Calculated properties

* Ag2ZnSiO4 (space group I-4, tetragonal): r2SCAN vibrational entropy (50 K) 37.6 J/(mol K), vibrational entropy (100 K) 84.8 J/(mol K), vibrational entropy (200 K) 159.2 J/(mol K), vibrational entropy (298 K) 215.2 J/(mol K), vibrational entropy (600 K) 334.4 J/(mol K), vibrational entropy (1000 K) 430.4 J/(mol K)
* titanium ruthenium carbide (TiRuC) (space group P-62m, hexagonal): r2SCAN energy above hull 328 meV/atom, cohesive energy 6.52 eV/atom, states at Fermi level 0.60 per eV per atom, unenhanced Sommerfeld coefficient 4.23 mJ/(mol K²), density 8.11 g/cm³
* δ′-NbN (space group P63/mmc, hexagonal), at 10 GPa: PET-OMAD-S (machine-learned potential) lowest optical phonon at the zone centre (negative if imaginary) 198.3 cm⁻¹, mean linear thermal expansion coefficient at 300 K 5.346 10⁻⁶/K, thermal expansion coefficient across the c axis at 300 K 7.333 10⁻⁶/K, thermal expansion coefficient along the c axis at 300 K 1.371 10⁻⁶/K, mean Grüneisen parameter at 300 K 1.832, heat capacity at constant pressure at 300 K 36.48 J/(mol K); vs experiment: NbN (fcc, Fm-3m) at ambient pressure: linear thermal expansion coefficient 10.1 10⁻⁶/K; NbN (phase not stated) at ambient pressure: linear thermal expansion coefficient 10.1 10⁻⁶/K (293 to 543 K); NbN (θ) at ambient pressure: heat capacity 37.5 J/(mol K) (298.15 K)
* Ca5CdPb3 (space group P63/mcm): r2SCAN energy above hull 38 meV/atom, cohesive energy 2.83 eV/atom, states at Fermi level 0.67 per eV per atom, unenhanced Sommerfeld coefficient 14.22 mJ/(mol K²), density 5.71 g/cm³, formation energy with spin-orbit coupling -0.640 eV/atom
* intermetallic TaNbOs8 (space group C2, monoclinic): a learned potential, quasi-harmonic to first order, at constant pressure, without any electrons' part, on a structure that the potential relaxed and DFT didn't heat capacity at constant pressure at 300 K by a learned potential 239 J/(mol K)
* titanium oxide (Ti2O3) (space group Immm, orthorhombic): r2SCAN, harmonic, at constant volume harmonic heat capacity at 298 K by r2SCAN 95.5 J/(mol K); vs experiment: Ti2O3 (R-3c): heat capacity 97.4 J/(mol K) (298 K)
* intermetallic WV2 (space group Fd-3m, cubic), on the lattice of TaV2: PBEsol+DMFT electronic heat capacity coefficient γ 4.518 mJ/(mol K²)
* intermetallic HfRhCoGa (space group F-43m, cubic): PBEsol+DMFT electronic heat capacity coefficient γ 21.324 mJ/(mol K²)
* C15 HfZn2: r2SCAN vibrational entropy (50 K) 10.8 J/(mol K), vibrational entropy (100 K) 38.7 J/(mol K), vibrational entropy (200 K) 81.6 J/(mol K), vibrational entropy (298 K) 109.8 J/(mol K), vibrational entropy (600 K) 160.8 J/(mol K), vibrational entropy (1000 K) 198.9 J/(mol K)
* intermetallic Ba4Sr3 (space group P6/mmm, hexagonal): r2SCAN energy above hull 32 meV/atom, cohesive energy 1.92 eV/atom, states at Fermi level 0.84 per eV per atom, unenhanced Sommerfeld coefficient 13.86 mJ/(mol K²), density 2.93 g/cm³
* glassy Hf0.39Zr0.27La0.26Al0.08OxNy (N/(N+O) = 0.42): r2SCAN+rVV10 (remark: a learned potential made the glass) vibrational entropy at 300 K 2.59 k_B per atom, zero-point energy 64.5 meV/atom
* Ba2MnPd4As3 (space group P-4m2): r2SCAN energy above hull 92 meV/atom, cohesive energy 4.00 eV/atom, states at Fermi level 0.50 per eV per atom, unenhanced Sommerfeld coefficient 11.8 mJ/(mol K²), density 7.73 g/cm³